Calculations on rhombohedral LiGe$_3$SbTe$_5$ (R3m) with r2SCAN+rVV10 yield an electrons per atom (filled shells, Ge 4s) of 1.9, a band centre from the valence band top (filled shells, Ge 4s) of -7.37 eV, an electrons per atom (filled shells, Ge 4p) of 2.2, an electrons per atom (filled shells, Sb 5s) of 1.9, a band centre from the valence band top (filled shells, Sb 5s) of -8.82 eV and an electrons per atom (filled shells, Sb 5p) of 2.7.

Calculations on tetragonal ZrMo$_3$ (P4/mmm) with r²SCAN yield an electrons per atom (filled shells, Zr 4d) of 3.1, a band centre from the Fermi level (filled shells, Zr 4d) of -1.83 eV, an electrons per atom (filled shells, Mo 4d) of 5.2 and a band centre from the Fermi level (filled shells, Mo 4d) of -2.23 eV.

With r²SCAN, we obtain for monoclinic Nb$_{32}$N$_3$ (P2/m) an electrons per atom (filled shells, Nb 4d) of 4.1, a band centre from the Fermi level (filled shells, Nb 4d) of -1.72 eV, an electrons per atom (filled shells, N 2p) of 4.0 and a band centre from the Fermi level (filled shells, N 2p) of -5.72 eV.

With r2SCAN+rVV10, we obtain for triclinic CsPdHCl$_6$ (P-1) an electrons per atom (filled shells, Cs 5p) of 6.0, a band centre from the valence band top (filled shells, Cs 5p) of -6.01 eV, an electrons per atom (filled shells, Pd 4d) of 8.2, a band centre from the valence band top (filled shells, Pd 4d) of -3.69 eV, an electrons per atom (filled shells, H 1s) of 0.5 and a band centre from the valence band top (filled shells, H 1s) of -6.23 eV.

With r2SCAN+U, we obtain for monoclinic Sr$_2$BiFeO$_6$ (P2$_1$/c) an electrons per atom (filled shells, O 2p) of 5.2 and a band centre from the valence band top (filled shells, O 2p) of -2.35 eV.

Calculations on rhombohedral ThOI (R-3m) with r2SCAN+rVV10 yield an electrons per atom (filled shells, Th 6d) of 1.8, a band centre from the valence band top (filled shells, Th 6d) of -4.47 eV, an electrons per atom (filled shells, Th 5f) of 0.7, a band centre from the valence band top (filled shells, Th 5f) of -3.05 eV, an electrons per atom (filled shells, O 2p) of 4.6 and a band centre from the valence band top (filled shells, O 2p) of -6.14 eV.

With r²SCAN, we obtain for tetragonal ScNi$_2$RuC (P4/mmm) an electrons per atom (filled shells, Sc 3d) of 1.8, a band centre from the Fermi level (filled shells, Sc 3d) of -3.02 eV, an electrons per atom (filled shells, Ni 3d) of 8.8, a band centre from the Fermi level (filled shells, Ni 3d) of -2.51 eV, an electrons per atom (filled shells, Ru 4d) of 7.2 and a band centre from the Fermi level (filled shells, Ru 4d) of -3.13 eV.

With r²SCAN, we obtain for orthorhombic CaLaAl$_2$ (Amm2) an electrons per atom (filled shells, La 5d) of 2.2, a band centre from the Fermi level (filled shells, La 5d) of -1.28 eV, an electrons per atom (filled shells, La 4f) of 0.1, a band centre from the Fermi level (filled shells, La 4f) of -0.86 eV, an electrons per atom (filled shells, Al 3p) of 2.5 and a band centre from the Fermi level (filled shells, Al 3p) of -1.41 eV.

Calculations on monoclinic Na$_4$PbGe$_2$Te$_6$ (C2) with r2SCAN+rVV10 yield an electrons per atom (filled shells, Te 5s) of 1.8, a band centre from the valence band top (filled shells, Te 5s) of -10.41 eV, an electrons per atom (filled shells, Te 5p) of 4.7 and a band centre from the valence band top (filled shells, Te 5p) of -1.75 eV.

With r²SCAN, we obtain for orthorhombic Ta$_3$IrN (Cmcm) an electrons per atom (filled shells, Ta 5d) of 3.8, a band centre from the Fermi level (filled shells, Ta 5d) of -3.27 eV, an electrons per atom (filled shells, Ir 5d) of 7.8, a band centre from the Fermi level (filled shells, Ir 5d) of -3.89 eV, an electrons per atom (filled shells, N 2p) of 4.1 and a band centre from the Fermi level (filled shells, N 2p) of -6.90 eV.

With r2SCAN+rVV10, we obtain for monoclinic Tl$_3$Sc$_2$SbSe$_6$ (C2/m) an electrons per atom (filled shells, Sb 5p) of 2.4, an electrons per atom (filled shells, Se 4p) of 4.6 and a band centre from the valence band top (filled shells, Se 4p) of -2.97 eV.

Calculations on orthorhombic Ba$_2$NbMoN$_5$ (Cmc2$_1$) with r²SCAN yield an electrons per atom (filled shells, N 2p) of 4.2 and a band centre from the valence band top (filled shells, N 2p) of -2.11 eV.

Calculations on orthorhombic La$_2$MnNi$_2$ (Immm) with r²SCAN yield an electrons per atom (filled shells, Ni 3d) of 8.9 and a band centre from the Fermi level (filled shells, Ni 3d) of -1.95 eV.

With r2SCAN+rVV10, we obtain for Rb2ReBr2Cl4 (I4/mmm) an electrons per atom (filled shells, Rb 4p) of 6.0, a band centre from the valence band top (filled shells, Rb 4p) of -9.80 eV, an electrons per atom (filled shells, Re 5d) of 5.0, a band centre from the valence band top (filled shells, Re 5d) of -2.97 eV, an electrons per atom (filled shells, Br 4p) of 5.4 and a band centre from the valence band top (filled shells, Br 4p) of -2.24 eV.

Calculations on monoclinic cobalt niobate (CoNb$_2$O$_6$) (C2/m) with r2SCAN+U yield an electrons per atom (filled shells, Co 3d) of 7.1, a band centre from the valence band top (filled shells, Co 3d) of -2.49 eV, an electrons per atom (filled shells, Nb 4d) of 2.5, a band centre from the valence band top (filled shells, Nb 4d) of -3.97 eV, an electrons per atom (filled shells, O 2p) of 4.9 and a band centre from the valence band top (filled shells, O 2p) of -2.75 eV.

Calculations on PrRhC2 (Amm2) with r²SCAN yield an electrons per atom (filled shells, Pr 5d) of 1.9, a band centre from the Fermi level (filled shells, Pr 5d) of -3.50 eV, an electrons per atom (filled shells, Rh 4d) of 8.1, a band centre from the Fermi level (filled shells, Rh 4d) of -2.74 eV, an electrons per atom (filled shells, C 2p) of 3.2 and a band centre from the Fermi level (filled shells, C 2p) of -5.08 eV.